Computed values

formula  space group  method  r2SCAN resistivity of a square wire of width 8 nm at 300 K, including any spin-orbit correction [μΩ-cm]  r2SCAN Drude scattering time τ of electrons at 300 K, including any SOC correction [fs]  r2SCAN Ziman electron-phonon resistivity at 77 K, SOC-corrected where applicable [μΩ-cm]  ħω_p (r2SCAN, incl. any SOC correction) [eV]  temperature coefficient of the phonon-limited resistivity at 300 K (r2SCAN, with any spin-orbit correction) [% per K]  ratio of the largest to the smallest principal resistivity
monoclinic Rh2Pr2Ge  C2/c, #15  DFT (r2SCAN)  118.2  4.3  30.63  2.78  0.344  2.02